Al2O3 (C2/m), Ni migration by the interstitial mechanism, θ-phase, charge 0 / HSE06 hybrid DFT / migration energy (Em) parallel to [0 1 0]: 0.48 eV
monoclinic ZrO₂ (P2₁/c, no. 14), diffusion of O-site S via O vacancies, 2+ charge state / HSE06 hybrid DFT / E_mig within the (1 0 0) plane: 2.30 eV
Hf₂Te₃ (R3̄, no. 148), Te vacancy diffusion, path: the easiest / r2SCAN+rVV10 on a learned potential's paths / activation barrier for hopping: 1.78 eV
zinc-blende GaP, Nᵢ migration, 1- charge state / HSE06 hybrid DFT / ΔEm for three-dimensional migration: 2.05 eV